Calculated properties

r2SCAN gives HfZrW4 (F-43m) a conventional cell volume (24 atoms) of 439.2 Å³ and a volume per atom of 18.30 Å³.
r2SCAN gives trigonal AlPbSb (#164) a conventional cell volume (Z = 2) of 203.2 Å³.
PBEsol predicts that cubic HgFeAl4S8 (#216) has a conventional cell volume (Z = 4) of 1032 Å³ and a volume per atom of 18.44 Å³.
MACE-MPA-0 (machine-learned potential) gives orthorhombic KLaZr2O6 (#38) a conventional cell volume (20 atoms) of 294.8 Å³.
r2SCAN gives orthorhombic NbRuSi2 (#58) a conventional cell volume of 686.4 Å³ and a number of atoms in the cell of 48.
r2SCAN+rVV10 gives elpasolite dicesium sodium yttrium hexachloride a conventional cell volume (40 atoms) of 1205 Å³ and a volume per atom of 30.12 Å³.
PBEsol gives tetragonal SnGe2SeTe2 (#139) a conventional cell volume (12 atoms) of 311.3 Å³ and a volume per atom of 25.94 Å³.
SevenNet-0 (machine-learned potential) predicts that cubic Cd3ZnO4 (#215) has a conventional cell volume (8 atoms) of 126.2 Å³.
PBE gives monoclinic Cd3ZnSeSTe2 (#8) a conventional cell volume of 479.2 Å³ and a number of formula units Z of 2.
r2SCAN+SOC gives monoclinic In5Ga3As8 (#12) a conventional cell volume of 685.7 Å³ and a number of atoms in the cell of 32.
r2SCAN+rVV10 gives monoclinic LaSb3Se6 (#11) a conventional cell volume (20 atoms) of 578.8 Å³ and a volume per atom of 28.94 Å³.
PBE predicts that cuprite (dicopper oxide) has a conventional cell volume of 80.53 Å³ and a number of atoms in the cell of 6.
MACE-MPA-0 (machine-learned potential) gives triclinic SnGeSi2O8 (#2) a conventional cell volume of 113.9 Å³, a number of atoms in the cell of 12 and a volume per atom of 9.493 Å³.
PET-OMat-S (machine-learned potential) predicts that trigonal Ti2Te3 (#163) has a conventional cell volume (20 atoms) of 512.7 Å³.
r2SCAN+rVV10 gives TlGdP2Se6 (P21) a conventional cell volume (Z = 2) of 521.4 Å³.
rev-vdW-DF2 predicts that rhombohedral zinc phosphorus triselenide (#148) has a conventional cell volume (hexagonal axes, 30 atoms) of 685.5 Å³.
r2SCAN gives L10 PtZn a conventional cell volume (2 atoms) of 28.30 Å³.
PET-OMat-S (machine-learned potential) predicts that rhombohedral CaPd4O8 (#166) has a conventional cell volume (hexagonal axes) of 566.6 Å³, a number of atoms in the cell of 39 and a volume per atom of 14.53 Å³.
r2SCAN gives orthorhombic ZrTiSi2 (#31) a conventional cell volume of 129.8 Å³ and a number of formula units Z of 2.
r2SCAN predicts that Sr12(O2)13 (P-1) has a conventional cell volume (38 atoms) of 562.8 Å³ and a volume per atom of 14.81 Å³.
r2SCAN predicts that hexagonal LaIrSnH2 (#194) has a conventional cell volume (10 atoms) of 158.4 Å³.
PBE+U predicts that rhombohedral Ba3HgMnO6 (#167) has a conventional cell volume (hexagonal axes, Z = 6) of 1078 Å³.
PBEsol gives rhombohedral In2Ga2AsP3 (#160) a conventional cell volume (hexagonal axes, 24 atoms) of 565.2 Å³.
HSE06 gives Cd7Cu (Fmmm) (remark: doubtful: it relaxed to a cell whose proportions differ from the given one's by over 8%) a conventional cell volume (Z = 4) of 675.4 Å³.